DFT results

Crystal & Symmetry & System & Theory & Remark & Result \\
\hline
RbCaBr3 & Pnma & - & diffusion Monte Carlo on cohesion (with LDA's fixed nodes) & - & DMC cohesive energy 3.69 eV per atom \\
Ba$_5$In$_2$ & C2/c & - & DFT (r2SCAN) & - & electron population outside the atomic regions per formula unit 0.22 \\
P4O7Se & P-1 & - & r2SCAN+rVV10 & - & mean atomic volume 15.6 A^3/atom \\
AgLiSe$_6$Ta$_2$ & R3 & - & MACE-MPA-0 (machine-learned potential) & - & lowest optical phonon frequency at Γ (imaginary shown as negative) 26.70 cm-1 \\
3C-SiC & F-43m & Li on Si's site & r2SCAN with HSE06 band edges & further charges may be stable & ZPL (h⁺ capture at q = -1) 1.42 eV; Franck–Condon shift for hole capture at charge -1 0.35 eV; mean phonon energy E$_{ph}$ for capture of a hole by the -1 charge state 71 meV; lower-bound Huang-Rhys factor for capture of a hole by the defect with charge -1 4.9; classical barrier for nonradiative hole capture in charge state -1 0.81 eV; peak photon energy emitted if hole capture by the -1 charge state is radiative 1.07 eV \\
PdPtSi$_2$ & P4mm & - & DFT (r2SCAN) & - & ΔE$_f$ -0.53 eV per atom \\
Mg7Zn & Fm-3m & - & DFT (LDA) & - & lowest optical phonon frequency at Γ (imaginary shown as negative) 70.91 cm-1 \\
Ag$_2$HgSe$_4$Si & I$\bar{4}$2m & neutral Ag vacancy & DFT (r2SCAN) & - & vacancy-induced Δμ$_{tot}$ 0.00 μB \\
amorphous Zn71Ga15W14 oxide & - & - & r2SCAN+rVV10 & a learned potential made the glass & average Born effective charge of Ga 2.89 e; average Born effective charge of O -2.02 e; average Born effective charge of W 5.37 e; average Born effective charge of Zn 2.19 e \\
Ag$_2$La$_8$Rh & C2/m & - & DFT (r2SCAN) & - & C46 1.5 GPa \\
Ca6Pd5Cu & Immm & - & DFT (r2SCAN) & - & perceptual lightness L* 86; colour parameter a* 1; b* coordinate in CIELAB colour space 15; CIELAB chroma 15 \\
AuCuS & Cmcm & - & DFT (r2SCAN) & - & K$_0$ 66 GPa \\
MoP & P-6m2 & - & DFT (r2SCAN) & - & highest phonon energy ħω_max 55 meV \\
Sr2CrPaS6 & P21/c & at 300 K & DFT (r2SCAN) & - & frequency at which the normalised accumulated lattice thermal conductivity for 100 nm crystallites reaches 50% 48 cm-1; frequency at which the normalised accumulated lattice thermal conductivity for 100 nm crystallites reaches 90% 118 cm-1 \\
MnNbRuTi & P4mm & (110)-oriented surface, 19.3 Å film & DFT (r2SCAN) & - & average nearest-neighbor distance 2.576 angstrom; separation of the film's two opposite outermost atomic planes 17.42 angstrom; separation of the closest pair of atoms 2.387 angstrom \\
Bi$_2$O$_4$Pd & P4/ncc & at 600 K & DFT (r2SCAN) & - & median mean free path of heat carriers 26 nm; median group velocity of heat-carrying phonons 1.6 km s⁻¹; τ$_{median}$ of heat-conducting phonons 13 ps \\